Q: What does MACE-MPA-0 (machine-learned potential) give for rhombohedral In3GaO6 (R3)?
A: The unit cell volume (hexagonal axes, 30 atoms) is 370.1 Å³.

Task: estimate the HSEsol result for trigonal CaCdS2 (P3m1).
Answer: unit cell volume (Z = 1) 95.92 Å³ and volume per atom 23.98 Å³

Task: estimate the DFT (r2SCAN) result for rhombohedral Ta5Sn2C3 (R-3m).
Answer: unit cell volume (hexagonal axes) 440.8 Å³ and number of atoms in the cell 30

Q: What does DFT (PBE) give for tetragonal Cs3TiF7 (P4/mbm)?
A: The unit cell volume (Z = 2) is 477.5 Å³ and the volume per atom is 21.70 Å³.

Q: What does hybrid DFT (HSE06) give for tetragonal MgBe3Se4 (P-4m2)?
A: The unit cell volume is 153.8 Å³ and the number of atoms in the cell is 8.

Task: estimate the Stillinger-Weber (force field) result for rhombohedral Zn5SSe4 (R3m).
Answer: unit cell volume (hexagonal axes) 666.2 Å³ and number of atoms in the cell 30

Task: estimate the DFT (r2SCAN) result for cubic RbCdBr3 (Pm-3m).
Answer: unit cell volume (Z = 1) 167.2 Å³ and volume per atom 33.44 Å³

Q: What does DFT (r2SCAN) give for monoclinic ZnAl3O5 (C2/m)?
A: The unit cell volume (36 atoms) is 364.3 Å³.

Q: What does DFT (r2SCAN) give for tetragonal Y2NiPdC (P4/mmm)?
A: The unit cell volume (5 atoms) is 88.80 Å³.

Task: estimate the r2SCAN+rVV10 result for monoclinic Mg2VSe4F (C2/m).
Answer: unit cell volume (32 atoms) 644.2 Å³

Task: estimate the MACE-MPA-0 (machine-learned potential) result for cubic Sr2ZrFeO6 (Fm-3m).
Answer: unit cell volume (Z = 4) 528.9 Å³

Task: estimate the DFT (r2SCAN) result for orthorhombic IrTl2AsO8 (Cmmm).
Answer: unit cell volume (Z = 2) 296.9 Å³ and volume per atom 12.37 Å³

Q: What does MACE-MPA-0+D3(BJ) (machine-learned potential) give for monoclinic Ba2SbNbO6 (C2/m)?
A: The unit cell volume (20 atoms) is 312.3 Å³.

Q: What does MS2 give for Al4C2SSe (I-4)?
A: The unit cell volume is 253.0 Å³ and the number of formula units Z is 2.

Q: What does HSEsol give for cubic CdZn3Se4 (P-43m)?
A: The unit cell volume is 189.2 Å³, the number of formula units Z is 1 and the volume per atom is 23.65 Å³.

Task: estimate the DFT (r2SCAN) result for tetragonal Ba4Ge3O10 (I4/mmm).
Answer: unit cell volume (Z = 2) 447.7 Å³ and volume per atom 13.17 Å³

Q: What does PBE+D3 give for hexagonal ZnS (P6222)?
A: The unit cell volume is 108.3 Å³ and the number of atoms in the cell is 6.

Q: What does DFT (PBEsol) give for orthorhombic Sn2SSe (Pmm2)?
A: The unit cell volume is 100.5 Å³ and the number of atoms in the cell is 4.

Q: What does PET-OMAD-S (machine-learned potential) give for tetragonal Nb2WAl (P4/mmm)?
A: The unit cell volume (4 atoms) is 66.20 Å³ and the volume per atom is 16.55 Å³.

Q: What does MACE-MPA-0 (machine-learned potential) give for trigonal ZrSiO4 (P-3m1)?
A: The unit cell volume is 278.1 Å³ and the number of formula units Z is 2.

Task: estimate the DFT (r2SCAN) result for Nb2Ru3Co3 (P-4m2).
Answer: unit cell volume (8 atoms) 105.5 Å³

Q: What does DFT (r2SCAN) give for YGe2 (I41/amd)?
A: The unit cell volume is 260.8 Å³ and the number of atoms in the cell is 12.

Q: What does SevenNet-0 (machine-learned potential) give for monoclinic Sc2Si2O7 (P21/c)?
A: The unit cell volume is 257.8 Å³ and the number of atoms in the cell is 22.

Q: What does DFT (r2SCAN) give for cubic Mn3PbN (Pm-3m)?
A: The unit cell volume is 73.25 Å³, the number of atoms in the cell is 5 and the volume per atom is 14.65 Å³.